Computed values

Task: estimate the DFT (r2SCAN) result for In₃₁TcO₃₂ (P4mm, no. 99).
Answer: cell volume V (64 atoms) 1167 Å³

Task: estimate the SOGGA result for BaSrAu₂P₂ (Imm2, no. 44).
Answer: unit cell volume (24 atoms) 559.9 Å³

Task: estimate the r2SCAN+rVV10 result for Ag2Cu2O2(SeO3) (P-1).
Answer: cell volume V 1052 Å³ and number of atoms in the cell 80

Q: What does r2SCAN+D3(BJ) give for C₁₆H₁₆N₂S₄ (P1̄, no. 2)?
A: The cell volume V (38 atoms) is 401.1 Å³.